Computed values

AgZnInSe3 in Cm was studied in r2SCAN+rVV10, where its S_vib(50 K) equals 49.8 J/(mol K), its S_vib(100 K) equals 108.6 J/(mol K), its S_vib(200 K) equals 195.0 J/(mol K), its S_vib(298 K) equals 250.8 J/(mol K), its S_vib(600 K) equals 353.4 J/(mol K) and its S_vib(1000 K) equals 429.0 J/(mol K).